palladium pyrophosphate (Pd$_{2}$P$_{2}$O$_{7}$) in C2/m by DFT-r2SCAN => elastic modulus c$_{44}$ 91.6 GPa, elastic modulus c$_{55}$ 68.7 GPa, elastic modulus c$_{66}$ 39.1 GPa, elastic modulus c$_{15}$ 35.2 GPa, elastic modulus c$_{25}$ 66.9 GPa, elastic modulus c$_{35}$ 74.4 GPa